We ran r2SCAN on Sc2InN (R-3m) and found that its magnitude of the In quadrupole coupling constant is 538 MHz, its highest nuclear quadrupole resonance frequency of indium is 89.6 MHz, its N-site Vzz is 0.22 ×10²¹ V/m², its N-site field-gradient asymmetry parameter is 0.00, its magnitude of the N quadrupole coupling constant is 0.110 MHz and its highest nuclear quadrupole resonance frequency of nitrogen is 0.083 MHz.

When KMoO3F (P21/m) is calculated with r2SCAN, the magnitude of the Mo quadrupole coupling constant is 6.17 MHz, the highest nuclear quadrupole resonance frequency of molybdenum is 1.79 MHz, the F-site Vzz is 6.00 ×10²¹ V/m² and the F-site field-gradient asymmetry parameter is 0.01.

We ran r2SCAN on BaCuGe (P-6m2) and found that its magnitude of the Cu quadrupole coupling constant is 15.2 MHz, its highest nuclear quadrupole resonance frequency of copper is 7.58 MHz, its Ge-site Vzz is -6.94 ×10²¹ V/m², its Ge-site field-gradient asymmetry parameter is 0.00, its magnitude of the Ge quadrupole coupling constant is 32.9 MHz and its highest nuclear quadrupole resonance frequency of germanium is 5.48 MHz.

We ran r²SCAN+rVV10 on Ba4N2ClF (R-3m) and found that its magnitude of the Cl quadrupole coupling constant is 2.81 MHz, its highest nuclear quadrupole resonance frequency of chlorine is 1.41 MHz, its F-site Vzz is -0.51 ×10²¹ V/m² and its F-site field-gradient asymmetry parameter is 0.00.

When VNi9Sb2 (P4/mmm) is calculated with r2SCAN, the magnitude of the Sb quadrupole coupling constant is 36.9 MHz and the highest nuclear quadrupole resonance frequency of antimony is 11.1 MHz.

We ran r2SCAN on Ti2MoMn3 (P4/mmm) and found that its magnitude of the Mo quadrupole coupling constant is 0.284 MHz and its highest nuclear quadrupole resonance frequency of molybdenum is 0.085 MHz.

When KLi6TaO6 (R-3m) is calculated with r2SCAN, the magnitude of the Li quadrupole coupling constant is 0.223 MHz, the highest nuclear quadrupole resonance frequency of lithium is 0.113 MHz, the Ta-site Vzz is 13.4 ×10²¹ V/m², the Ta-site field-gradient asymmetry parameter is 0.00, the magnitude of the Ta quadrupole coupling constant is 1026 MHz and the highest nuclear quadrupole resonance frequency of tantalum is 220 MHz.

When Ti9ZnBi2 (P4/mmm) is calculated with r2SCAN, the magnitude of the Bi quadrupole coupling constant is 112 MHz and the highest nuclear quadrupole resonance frequency of bismuth is 18.6 MHz.

We ran r2SCAN on SrCaNi8Sn4 (I422) and found that its magnitude of the Ca quadrupole coupling constant is 4.86 MHz, its highest nuclear quadrupole resonance frequency of calcium is 1.04 MHz, its Ni-site Vzz is -2.02 ×10²¹ V/m², its Ni-site field-gradient asymmetry parameter is 0.42, its magnitude of the Ni quadrupole coupling constant is 7.89 MHz and its highest nuclear quadrupole resonance frequency of nickel is 4.06 MHz.

We ran r²SCAN+U on Cs2Cu3HfF12 (R-3m) and found that its magnitude of the Cu quadrupole coupling constant is 119 MHz, its highest nuclear quadrupole resonance frequency of copper is 59.6 MHz, its Hf-site Vzz is 7.42 ×10²¹ V/m², its Hf-site field-gradient asymmetry parameter is 0.02, its magnitude of the Hf quadrupole coupling constant is 604 MHz and its highest nuclear quadrupole resonance frequency of hafnium is 129 MHz.

When ordered Ta1.5Nb0.5Co (Fmm2) is calculated with r2SCAN, the magnitude of the Co quadrupole coupling constant is 9.32 MHz and the highest nuclear quadrupole resonance frequency of cobalt is 1.98 MHz.

When BaAuZnGa2 (I-4m2) is calculated with r2SCAN, the magnitude of the Zn quadrupole coupling constant is 2.92 MHz, the highest nuclear quadrupole resonance frequency of zinc is 0.876 MHz, the Ga-site Vzz is 1.94 ×10²¹ V/m², the Ga-site field-gradient asymmetry parameter is 0.97, the magnitude of the Ga quadrupole coupling constant is 8.04 MHz and the highest nuclear quadrupole resonance frequency of gallium is 4.61 MHz.

When MnGeS3 (P21/c) is calculated with r²SCAN+rVV10, the magnitude of the Ge quadrupole coupling constant is 11.6 MHz and the highest nuclear quadrupole resonance frequency of germanium is 1.78 MHz.

When CuNiF4 (Cmmm) is calculated with r²SCAN+U, the magnitude of the Ni quadrupole coupling constant is 18.9 MHz and the highest nuclear quadrupole resonance frequency of nickel is 9.45 MHz.

We ran r2SCAN on CaGaAs (Cmcm) and found that its magnitude of the Ga quadrupole coupling constant is 33.8 MHz, its highest nuclear quadrupole resonance frequency of gallium is 19.0 MHz, its As-site Vzz is -12.1 ×10²¹ V/m², its As-site field-gradient asymmetry parameter is 0.21, its magnitude of the As quadrupole coupling constant is 90.9 MHz and its highest nuclear quadrupole resonance frequency of arsenic is 45.8 MHz.

We ran r2SCAN on RbMgAlF6 (Imma) and found that its magnitude of the Mg quadrupole coupling constant is 5.29 MHz, its highest nuclear quadrupole resonance frequency of magnesium is 1.56 MHz, its Al-site Vzz is 1.45 ×10²¹ V/m², its Al-site field-gradient asymmetry parameter is 0.02, its magnitude of the Al quadrupole coupling constant is 5.15 MHz and its highest nuclear quadrupole resonance frequency of aluminum is 1.55 MHz.

When BaScPd2 (P4/mmm) is calculated with r2SCAN, the magnitude of the Sc quadrupole coupling constant is 13.7 MHz, the highest nuclear quadrupole resonance frequency of scandium is 2.94 MHz, the Pd-site Vzz is -1.16 ×10²¹ V/m², the Pd-site field-gradient asymmetry parameter is 0.00, the magnitude of the Pd quadrupole coupling constant is 18.6 MHz and the highest nuclear quadrupole resonance frequency of palladium is 5.58 MHz.

When CrAu14In (Amm2) is calculated with r2SCAN, the magnitude of the In quadrupole coupling constant is 81.4 MHz and the highest nuclear quadrupole resonance frequency of indium is 13.5 MHz.

We ran r²SCAN+rVV10 on BaCu (R-3m) and found that its magnitude of the Cu quadrupole coupling constant is 28.7 MHz and its highest nuclear quadrupole resonance frequency of copper is 14.3 MHz.

We ran r²SCAN+U on NiTi(PO4)2 (P21/m) and found that its magnitude of the Ti quadrupole coupling constant is 32.2 MHz and its highest nuclear quadrupole resonance frequency of titanium is 6.35 MHz.

When Rb2Pu3VO12 (C2/m) is calculated with r²SCAN+U, the magnitude of the V quadrupole coupling constant is 18.6 MHz and the highest nuclear quadrupole resonance frequency of vanadium is 3.98 MHz.

We ran r2SCAN on Tc3Pd (P6_3/mmc) and found that its magnitude of the Pd quadrupole coupling constant is 18.6 MHz and its highest nuclear quadrupole resonance frequency of palladium is 5.58 MHz.

We ran r²SCAN+rVV10 on Ba2Sc2Bi2As (I4/mmm) and found that its magnitude of the Sc quadrupole coupling constant is 43.9 MHz, its highest nuclear quadrupole resonance frequency of scandium is 9.36 MHz, its Bi-site Vzz is -3.18 ×10²¹ V/m², its Bi-site field-gradient asymmetry parameter is 0.00, its magnitude of the Bi quadrupole coupling constant is 32.5 MHz and its highest nuclear quadrupole resonance frequency of bismuth is 5.41 MHz.

We ran r2SCAN on SrMgIn (Pnma) and found that its magnitude of the Mg quadrupole coupling constant is 2.63 MHz, its highest nuclear quadrupole resonance frequency of magnesium is 0.782 MHz, its In-site Vzz is 6.18 ×10²¹ V/m², its In-site field-gradient asymmetry parameter is 0.50, its magnitude of the In quadrupole coupling constant is 115 MHz and its highest nuclear quadrupole resonance frequency of indium is 18.8 MHz.

When double perovskite Sr2NiTeO6 (C2/m) is calculated with r²SCAN+U, the magnitude of the Ni quadrupole coupling constant is 1.70 MHz, the highest nuclear quadrupole resonance frequency of nickel is 0.857 MHz, the Te-site Vzz is 0.51 ×10²¹ V/m² and the Te-site field-gradient asymmetry parameter is 0.56.

We ran r2SCAN on ordered NiIn0.5Ga0.5 (P4/mmm) and found that its magnitude of the In quadrupole coupling constant is 64.2 MHz, its highest nuclear quadrupole resonance frequency of indium is 10.7 MHz, its Ga-site Vzz is 1.36 ×10²¹ V/m², its Ga-site field-gradient asymmetry parameter is 0.00, its magnitude of the Ga quadrupole coupling constant is 5.63 MHz and its highest nuclear quadrupole resonance frequency of gallium is 2.81 MHz.

When RbZnScCl6 (P-31c) is calculated with r²SCAN+rVV10, the magnitude of the Zn quadrupole coupling constant is 0.700 MHz, the highest nuclear quadrupole resonance frequency of zinc is 0.210 MHz, the Sc-site Vzz is 0.111 ×10²¹ V/m², the Sc-site field-gradient asymmetry parameter is 0.00, the magnitude of the Sc quadrupole coupling constant is 0.592 MHz and the highest nuclear quadrupole resonance frequency of scandium is 0.127 MHz.

When Na4Mn2O5 (Fddd) is calculated with r²SCAN+U, the magnitude of the Mn quadrupole coupling constant is 24.3 MHz and the highest nuclear quadrupole resonance frequency of manganese is 6.66 MHz.

We ran r2SCAN on Au8ZnAl2 (P-1) and found that its magnitude of the Al quadrupole coupling constant is 3.54 MHz and its highest nuclear quadrupole resonance frequency of aluminum is 0.986 MHz.

When C22H24Cl4Cu2N6S2 (P-1) is calculated with r²SCAN+rVV10, the magnitude of the S quadrupole coupling constant is 40.9 MHz and the highest nuclear quadrupole resonance frequency of sulfur is 22.2 MHz.

We ran r2SCAN on Eu2ZnSi2O7 (P-421m) and found that its magnitude of the Zn quadrupole coupling constant is 10.8 MHz, its highest nuclear quadrupole resonance frequency of zinc is 3.25 MHz, its Si-site Vzz is 3.50 ×10²¹ V/m² and its Si-site field-gradient asymmetry parameter is 0.81.

We ran r2SCAN on Hf2VPtN (P4/mmm) and found that its magnitude of the V quadrupole coupling constant is 12.2 MHz, its highest nuclear quadrupole resonance frequency of vanadium is 2.61 MHz, its N-site Vzz is -0.68 ×10²¹ V/m², its N-site field-gradient asymmetry parameter is 0.00, its magnitude of the N quadrupole coupling constant is 0.337 MHz and its highest nuclear quadrupole resonance frequency of nitrogen is 0.253 MHz.